At the r2SCAN+rVV10 level, Na2Se(111) deposited on SrMg2Bi2(0001) shows an interface separation energy of 0.898 J/m^2, a shortest distance across the interface of 2.68 Å and an interfacial dipole shift of -1.58 eV.
According to r²SCAN, K2LiCrH6 [P-3m1] has an average electron effective mass of 1.20 m0.